When CrRu$_3$Si$_2$ (#123) is calculated with r²SCAN, the shortest Ru–Si bond length is 2.46 Å and the shortest Cr–Ru bond length is 2.64 Å.
We ran r²SCAN on hexagonal zirconium monoxide and found that its shortest Zr–O bond length is 2.14 Å.
When MnSc$_2$VO$_6$ (#1) is calculated with r2SCAN+U, the shortest V–O bond length is 1.81 Å, the shortest Sc–O bond length is 2.03 Å and the shortest Mn–O bond length is 2.05 Å.
When Cs$_3$(B$_{12}$Cl$_{12}$)I (#166) is calculated with r²SCAN, the first-neighbor distance r(B–B) is 1.78 Å, the shortest B–Cl bond length is 1.78 Å, the shortest Cs–Cl bond length is 3.75 Å and the shortest I–Cl bond length is 4.31 Å.
We ran r²SCAN on RbIrO4 (C2/c) and found that its shortest Ir–O bond length is 1.75 Å and its shortest Rb–O bond length is 2.90 Å.
When scandium monosulfide (#194) is calculated with r²SCAN, the shortest Sc–S bond length is 2.62 Å.
We ran r2SCAN+rVV10 on Ba$_2$InAsS$_5$ (#36) and found that its shortest As–S bond length is 2.24 Å, its shortest In–S bond length is 2.44 Å and its shortest Ba–S bond length is 3.11 Å.
We ran r²SCAN on Ba$_2$Pt$_7$Zn$_{12}$ (#174) and found that its shortest Pt–Zn bond length is 2.47 Å, its shortest Ba–Zn bond length is 3.24 Å and its shortest Ba–Pt bond length is 3.33 Å.
We ran r²SCAN on BaLaAgSi$_3$ (#69) and found that its first-neighbor distance r(Si–Si) is 2.34 Å, its shortest Ag–Si bond length is 2.52 Å, its shortest La–Si bond length is 3.23 Å and its shortest Ba–Ag bond length is 3.39 Å.
When CuGa(SO$_4$)$_2$ (#12) is calculated with r²SCAN, the shortest S–O bond length is 1.45 Å, the shortest Cu–O bond length is 1.87 Å and the shortest Ga–O bond length is 1.94 Å.
We ran r2SCAN+U on Li$_3$CuFe$_2$O$_6$ (#12) and found that its shortest Cu–O bond length is 2.01 Å, its shortest Fe–O bond length is 2.02 Å and its shortest Li–O bond length is 2.07 Å.
When Ir$_2$WAl (#123) is calculated with r²SCAN, the shortest Ir–Al bond length is 2.58 Å and the shortest Ir–W bond length is 2.75 Å.
When La$_2$Pt$_4$GaAs$_3$ (#115) is calculated with r²SCAN, the shortest Pt–As bond length is 2.48 Å, the shortest Pt–Ga bond length is 2.53 Å and the shortest La–As bond length is 3.31 Å.
When pyrite copper ditelluride is calculated with r²SCAN, the shortest Cu–Te bond length is 2.76 Å.
When PbCuAs2O7 (P21/c) is calculated with r2SCAN+U, the shortest As–O bond length is 1.66 Å, the shortest Cu–O bond length is 1.96 Å and the shortest Pb–O bond length is 2.49 Å.
We ran r²SCAN on In(SeO$_3$)F (#2) and found that its shortest Se–O bond length is 1.68 Å, its shortest In–O bond length is 2.09 Å and its shortest In–F bond length is 2.10 Å.